Simulation summary

Compound  Space group  System  Method  Remark  Result  measured
AlCr3Mg2S8  R-3m  at 600 K  DFT (r2SCAN)  -  median free path (heat carriers) 61 nm; median speed (heat carriers) 3.6 km/s; median lifetime (heat carriers) 13 ps  -
Ca2Fe2O5 (dicalcium ferrite)  Pbam  -  r2SCAN+U  -  nearest neighbours (Fe–O) 1.88 Å; nearest neighbours (Ca–O) 2.34 Å  -
ilmenite magnesium titanate  -  -  B3LYP  -  formation energy -3.28 eV per atom  formation enthalpy = -1573 kJ/mol (geikielite, rhombohedral, 298 K)
I4/m Ti5Te4(110)/I-42d CdSnAs2(110) stack  -  -  r2SCAN+rVV10 with HSE06 band edges  this method failed a lab check: a barrier's change between two metals on one substrate  electron barrier 0.11 eV; hole barrier 0.08 eV  -
La4O4Se3  Amm2  (010) slab, terminated by 2 Se (out of La4O4Se3) over La4O4Se2 (out of La4O4Se3) and La4O4Se3, from the bulk band edges  hybrid DFT (HSE06)  -  surface ionization energy 5.76 eV  -
K2PaSc2Se6  C2/m  -  r2SCAN+rVV10  -  sizes of spin moments (with spin-orbit coupling, Pa) 0.85 μB; net spin moment (with spin-orbit coupling) 0.93 μB per formula unit  -
BaMg2Sr  P4/mmm  -  DFT (r2SCAN)  -  formation energy -0.04 eV per atom  -
Li3Rh2IrO6  C2/m  -  DFT (r2SCAN)  -  volume 9.5 Å³ per atom  -